Calculated properties

- AuPd4Sb (space group R-3m, rhombohedral): r²SCAN unit cell volume (hexagonal axes, 18 atoms) 343.8 Å³
- Ti2SSeTe2 (space group P3m1, trigonal): rVV10 unit cell volume 148.7 Å³, number of atoms in the cell 6
- zinc-blende indium monoantimonide: LDA cell volume (Z = 4) 270.7 Å³, volume per atom 33.84 Å³
- beta-tricadmium tellurate: HSE06 cell volume (hexagonal axes) 813.6 Å³, number of atoms in the cell 60
- Sc3Co (space group Cmcm, orthorhombic): PBE cell volume V (Z = 4) 324.8 Å³
- SnSiO4 (space group F-43m, cubic): BLYP unit cell volume 556.4 Å³, number of formula units Z 4, volume per atom 23.18 Å³
- SiGe5N8 (space group Pm, monoclinic): PET-MAD-S 1.6+D3(BJ) (machine-learned potential) volume of the unit cell (14 atoms) 166.3 Å³, volume per atom 11.88 Å³
- Al2NbN4H2 (space group P63/mmc, hexagonal): r²SCAN unit cell volume 178.7 Å³, number of atoms in the cell 18
- BeZnSTe (space group R3m, rhombohedral): PET-OMat-S+D3(BJ) (machine-learned potential) unit cell volume (hexagonal axes, Z = 3) 248.6 Å³
- Cu2Ni5 (space group C2/m): MACE-MPA-0 (machine-learned potential) volume of the unit cell (14 atoms) 156.8 Å³
- Fe3Cu2Co2 (space group C2/m, monoclinic): PBEsol unit cell volume (14 atoms) 153.9 Å³
- Al2Te2BrI (space group P1, triclinic): r²SCAN+D3(BJ) unit cell volume (6 atoms) 215.8 Å³
- BaHgSiTe4 (space group I-4, tetragonal): HSE06+D3 cell volume V 465.2 Å³, number of atoms in the cell 14, volume per atom 33.23 Å³
- Fe2Co4BeB2 (space group I4/mcm, tetragonal): r²SCAN unit cell volume 326.9 Å³, number of formula units Z 4, volume per atom 9.080 Å³
- KLiF2 (space group P4/nmm, tetragonal): r²SCAN+rVV10 volume of the unit cell 103.0 Å³, number of formula units Z 2, volume per atom 12.87 Å³
- SrBi3 (space group C2/m, monoclinic): r²SCAN cell volume 568.6 Å³, number of atoms in the cell 16
- Nb2VSe8S (space group P21/m): r²SCAN+D4 unit cell volume 510.5 Å³, number of formula units Z 2
- ZrRhNiGa (space group F-43m, cubic): r²SCAN-L conventional cell volume (Z = 4) 241.0 Å³
- bct elemental tin (space group I4/mmm, tetragonal): GFN1-xTB (tight binding) volume of the conventional unit cell 39.60 Å³, number of atoms in the cell 2
- Ba2Mg7H18 (space group P-1, triclinic): r²SCAN volume of the conventional unit cell (27 atoms) 308.6 Å³
- α-elemental chromium: PBEsol unit cell volume (2 atoms) 22.27 Å³, volume per atom 11.14 Å³
- CsRb2Ni2F9 (space group P63/mmc, hexagonal): PBE+U unit-cell volume (28 atoms) 492.0 Å³
- Ta2Fe5SiB2 (space group P4/mbm): r²SCAN unit cell volume (Z = 2) 209.4 Å³
- ruthenium ditelluride (space group Pa-3, cubic): MS2 unit cell volume 259.9 Å³, number of atoms in the cell 12